Formula	Symmetry	Functional	Remark	Free-carrier plasma energy in the c direction [eV]
BaScPd₂Ga₂	P3̄m1	PBEsol	doubtful	2.850